First-principles data

## FeSi-type MnSi, elements: metals
r2SCAN results
energy of the cheapest swap of two unlike atoms: 2.87 eV

## tetragonal scheelite BiVO4 (I4_1/a, #88), substitutional Cd on the vanadium site, 1 in 4
r2SCAN+rVV10 results
calculated widest gap near the Fermi level: 0.716 eV
calculated gap between filled and empty levels: 0.250 eV

## FeN2 (Pnnm, #58)
r2SCAN results
remark: doubtful: it relaxed to a cell whose proportions differ from the given one's by over 8%; without LO-TO splitting
highest zone-center phonon frequency: 1062 cm-1

## La2GaP (Cmcm, #63)
r2SCAN+rVV10 results
volume: 28.3 Å³/atom

## Ca3Ag8 (Im-3m, #229)
r2SCAN results
field gradient Vzz (Ca): 0.60 ×10²¹ V/m²
field gradient's asymmetry (Ca): 0.00
quadrupole coupling size (Ca): 0.596 MHz
highest NQR line (Ca): 0.128 MHz

## AgFe3(SO4)2(OH)6 (R-3m, #166)
r2SCAN+U results
remark: without LO-TO splitting
highest zone-center phonon frequency: 3575 cm-1

## AgCuHgSnS4 (I-4, #82)
HSE06+SOC results
undoped Seebeck coefficient with scattering by density of states (600 K): -582 μV/K
undoped Seebeck coefficient with scattering by density of states (900 K): -374 μV/K

## MoO3 (Pna2_1, #33), interstitial O
r2SCAN with HSE06 band edges results
zero phonon line (hole capture at charge 0): 1.88 eV
relaxation energy (hole capture at charge 0): 1.20 eV
mean phonon energy (hole capture at charge 0): 54 meV
lower bound on the Huang Rhys factor (hole capture at charge 0): 22.1
classical barrier to nonradiative capture (hole capture at charge 0): 0.10 eV
emission peak if radiative (hole capture at charge 0): 0.68 eV

## In0.375Al0.3125Ga0.3125As/In0.6875Al0.3125As0.6875P0.3125 heterojunction on InP(001)
HSE06+SOC results
electron barrier from the first layer into the second: 0.055 eV
hole barrier from the first layer into the second: 0.127 eV
calculated first layer's gap: 1.127 eV
calculated second layer's gap: 1.308 eV

## PtCu3Zn4 (Pmma)
r2SCAN results
colour CIELAB (L*): 88
colour CIELAB (a*): 0.00
colour CIELAB (b*): 16
colour CIELAB (C*): 16

## SrCrCoP2 (I-4m2, #119)
r2SCAN results
mean Bader charge (Sr): 1.44 e
mean Bader charge (Cr): 0.88 e
mean Bader charge (Co): 0.09 e
mean Bader charge (P): -1.20 e

## YNiAs2 (P4/nmm, #129)
r2SCAN results
states at the Fermi level per eV per atom of its element (Y 4d): 0.63
states at the Fermi level per eV per atom of its element (Ni 3d): 1.35
states at the Fermi level per eV per atom of its element (As 4s): 0.030
states at the Fermi level per eV per atom of its element (As 4p): 0.48

## Ti2Rh2SbAs (Pm), O on As's site, site 1a at 0.25 0 0.24
r2SCAN with HSE06 band edges results
remark: further charges may be stable
zero phonon line (hole capture at charge -2): 0.80 eV
relaxation energy (hole capture at charge -2): 0.12 eV
mean phonon energy (hole capture at charge -2): 28 meV
lower bound on the Huang Rhys factor (hole capture at charge -2): 4.2
classical barrier to nonradiative capture (hole capture at charge -2): 0.99 eV
emission peak if radiative (hole capture at charge -2): 0.68 eV

## baddeleyite-type HfO2 (001)–Ag (111) interface
r2SCAN+rVV10 with HSE06 band edges results
electron barrier: 1.62 eV

## GdIn3S6 (P21/m)
HSE06 results
calculated band gap: 1.93 eV

## LuScAl4S8 (C2/m)
HSE06 results
calculated band gap: 0.00 eV